PBEsol predicts that the (110) facet of Mo3GeSi5 (Imm2) (film thickness 12.2 Å) has a density of states within about 0.2 eV of the Fermi level of 0.343 states/eV per atom.
r2SCAN with spin–orbit coupling gives electrons in CuInSeS (I212121) (remark: The undoped crystal's own electrons and holes change the coefficient by 10 μV/K or more up to 10¹⁸ per cm³ at 600 K and up to 10¹⁹ at 900 K, and the second set's often at heavier doping and lower temperature too. Those values hang on the gap, and on giving electrons and holes the same relaxation time. r2SCAN usually makes a gap too narrow. HSE06 gives these bands a gap of 0.97 eV) a highest power factor over relaxation time (300 K) of 0.79 ×10¹⁰ W/(m K² s), a highest power factor over relaxation time (600 K) of 2.4 ×10¹⁰ W/(m K² s) and a highest power factor over relaxation time (900 K) of 4.9 ×10¹⁰ W/(m K² s).
HSE06 predicts that the (001) facet of aluminum thiophosphate (P-42c) (terminated by 2 S, with AlP beneath, from the bulk band edges) has a surface electron affinity of 3.15 eV.
r²SCAN predicts that Au13Zn3 (P4mm) has an absorption of a small sphere in water (400 to 700 nm) of 27 μm²/μm³ and an absorption of a small sphere in water (700 to 1350 nm) of 1.3 μm²/μm³.
r²SCAN gives Cs3Hg2CdF9 (P-3m1) a mean Bader basin volume (Cs) of 32.9 Å³, a mean Bader basin volume (Hg) of 17.5 Å³, a mean Bader basin volume (Cd) of 13.9 Å³ and a mean Bader basin volume (F) of 15.0 Å³.
r²SCAN predicts that PtTiO4 (I4_1md) has a largest longitudinal e of 0.49 C/m², a largest longitudinal d of 1.3 pC/N, a largest shear d of 2.8 pC/N, a size of hydrostatic d of 0.8 pC/N, a largest longitudinal g of 5.6 mV m/N and a largest thickness coupling k2 of 0.2 %.
PBEsol gives Sc6SiGeC2 (Fm-3m) (-1.6% (001) biaxial strain) a volume of 16.4 Å³/atom.
r²SCAN gives KAg3Se2 (C2/m) a bulk over shear modulus of 2.91, a longitudinal sound speed of 2.84 km/s, a transverse sound speed of 1.38 km/s, a mean sound speed of 1.55 km/s, a Debye temperature of 160 K and a minimum lattice thermal conductivity of 0.37 W/(m K).
r²SCAN gives MnPa2SeS4 (C2/m) an energy of formation of -1.65 eV/atom.
r²SCAN predicts that CaMgSnO4 (Imma) has a quadrupole coupling size (Mg) of 6.33 MHz, a highest NQR line (Mg) of 1.69 MHz, a field gradient Vzz (Sn) of -12.5 ×10²¹ V/m² and a field gradient's asymmetry (Sn) of 0.64.
r2SCAN with HSE06 band edges predicts that the Va_O defect in hafnium pyrovanadate (Pa-3) (on the 24d position, fractional coordinates 0.06, 0.7, 0.41) (remark: further charges may be stable) has a unpaired electrons (charge +2) of 0.00 and a unpaired electrons (charge +1) of 1.
r²SCAN predicts that CeMgN2 (Pnma) has an energy above hull of 0.0 meV/atom, a cohesive energy of 5.14 eV/atom and a density of 6.10 g/cm³.
r²SCAN predicts that Y5Co2Si (I4/mcm) has a field gradient Vzz (Co) of 1.44 ×10²¹ V/m², a field gradient's asymmetry (Co) of 0.42, a quadrupole coupling size (Co) of 14.6 MHz, a highest NQR line (Co) of 3.08 MHz, a field gradient Vzz (Si) of 0.85 ×10²¹ V/m² and a field gradient's asymmetry (Si) of 0.09.
r2SCAN+U predicts that CaMoF5 (C2/c) has a field gradient Vzz (Ca) of -3.20 ×10²¹ V/m², a field gradient's asymmetry (Ca) of 0.21, a quadrupole coupling size (Ca) of 3.16 MHz, a highest NQR line (Ca) of 0.674 MHz, a field gradient Vzz (Mo) of 8.65 ×10²¹ V/m² and a field gradient's asymmetry (Mo) of 0.93.
r²SCAN gives Sc2Pt2Ag (P4/mbm) a unscreened plasma energy of free electrons of 4.52 eV, a least unscreened plasma energy over polarisations of 4.05 eV, a lowest plasmon of 9.88 eV, a plasmonic quality −ε1/ε2 at 633 nm of 0.68, a sunlight absorbed by an opaque piece of 38 % and a daylight through a 10 nm film of 38 %.
r2SCAN+rVV10 with HSE06 band edges predicts that a film of SrO2(001) on GaAs(100) has a valence offset (film less substrate) of -2.50 eV and a conduction offset (film less substrate) of 0.898 eV.
r2SCAN+rVV10 with HSE06 band edges gives a film of SrZn2As2(10-11) on Ca2SiO4(100) a valence offset (film less substrate) of 3.61 eV and a conduction offset (film less substrate) of -1.23 eV.
r2SCAN+U predicts that uranium sesquioxide (P-3m1) has a net moment of 0.00 μB/atom.
PBEsol+DMFT gives TaW2Mo (Fm-3m) a largest lasting moment of a d shell in the paramagnet of 0.056 μB, a largest instantaneous moment of a d shell of 1.731 μB and a mass enhancement of the quasiparticles of 1.019.
HSE06 predicts that U2Ir2Sn (P4/mbm) (remark: doubtful: it includes the strain energy of another functional's geometry) has an energy of formation of -0.87 eV/atom.
HSE06 gives BiAuO3 (Cmcm) a calculated least direct gap of 1.51 eV, a calculated band gap with spin-orbit coupling of 0.87 eV and a calculated least direct gap with spin-orbit coupling of 1.52 eV.
HSE06 predicts that LuSbSe (I4/mmm) (remark: without LO-TO splitting) has a top optical phonon of 170 cm-1.
HSE06 gives TiNb3O6 (R-3) a calculated band gap of 1.37 eV.
r²SCAN predicts that BaMg (Imma) has a resistivity times mean free path along worst axis of 21.6 ×10⁻¹⁶ Ω m².
r²SCAN gives Ga2AsP(001) contacted by ScPd an interface energy of -0.10 J/m².
r²SCAN predicts that Co2ZrGe (Fm-3m) has a states at the Fermi level per eV per atom of its element (Co 3d) of 0.15, a states at the Fermi level per eV per atom of its element (Zr 4d) of 0.25, a states at the Fermi level per eV per atom of its element (Ge 4s) of 0.006 and a states at the Fermi level per eV per atom of its element (Ge 4p) of 0.10.
r²SCAN predicts that TlPb4Sb3O13 (R3m) has a distance to the next valence band of 0.00 eV.
r2SCAN+rVV10 gives melt-quenched amorphous ZrO2–Al2O3–SiO2 (73.9 mol% ZrO2, 8.7 mol% Al2O3, 17.4 mol% SiO2) (remark: a learned potential made the glass) a density of 4.768 g/cm³, a Young's modulus of 140.823 GPa, a mean coordination of the cations of 5.902, a mean bond length of 2.043 Å and a formation energy of -3.478 eV/atom.
r²SCAN gives barium metaphosphate (P2_1/c) an electron Frohlich coupling of 3.13, an electron polaron binding of 157 meV, an electron polaron mass of 0.97 m_e, a hole Frohlich coupling of 13.7 and a mean longitudinal polar phonon of 48 meV.
r2SCAN with spin–orbit coupling predicts that mobile electrons in TeSeO4 (Cc) has a Seebeck coefficient at 900 K (doping 1e+18 per cm³) of -709 μV/K, a Seebeck coefficient at 900 K (doping 1e+19 per cm³) of -510 μV/K, a Seebeck coefficient at 900 K (doping 1e+20 per cm³) of -313 μV/K and a Seebeck coefficient at 900 K (doping 1e+21 per cm³) of -124 μV/K.
r2SCAN+rVV10 gives GdIrI6 (C2) a hole mass within layers of 2.6 m_e, a hole density of states mass of 2.3 m_e, an effective density of valence states at 300 K of 9e+19 per cm³, a distance to the next valence band of its spin of 0.23 eV and a distance to the valence top of the other spin of 0.03 eV.
r²SCAN gives Ra2CeAg5S6 (C2/m) a net moment of 0.00 μB/atom.